Computed values

KLaTiOF6 (space group P21) / DFT-r2SCAN / electron self-trapping energy 1.35 eV / depth of the self-trapped electron's level 2.76 eV / self-trapping energy of an electron on a metal or metalloid 1.35 eV
rubidium metatitanate (space group C2/c) / DFT-r2SCAN / electron self-trapping energy 0.48 eV / depth of the self-trapped electron's level 1.79 eV / depth of the level of an electron self-trapped on Ti 1.79 eV
Tl3InZr2O10 (space group P21/m) / DFT-r2SCAN (remark: no self-trapped carrier was found) / electron self-trapping energy 0.00 eV
TlAlTiGeO6 (space group C2) / DFT-r2SCAN / electron self-trapping energy 1.05 eV / depth of the self-trapped electron's level 2.36 eV / self-trapping energy of an electron on a metal or metalloid 1.05 eV